Q: What does Eliashberg theory (on r2SCAN's linear response, with PBEsol's spin-orbit correction) give for the Sc-Mg-Hf compound Sc₂MgHf (P4/mmm)?
A: The intrinsic coherence length ξ0 (r²SCAN, SOC-corrected where applicable) is 480 nm, the r2SCAN λ⟨ω²⟩ with spin-orbit correction where applied is 116 meV² and the ω_log is 13.0 meV.